{"compound": "monoclinic SrPd(PO4)2", "space_group": "C2/c", "method": "r2SCAN meta-GGA", "molar heat capacity at constant volume at 50 K [J/(mol K)]": 30, "molar heat capacity at constant volume at 100 K [J/(mol K)]": 80, "molar heat capacity at constant volume at 200 K [J/(mol K)]": 152, "molar heat capacity at constant volume at 298 K [J/(mol K)]": 198, "molar heat capacity at constant volume at 600 K [J/(mol K)]": 260, "molar heat capacity at constant volume at 1000 K [J/(mol K)]": 283}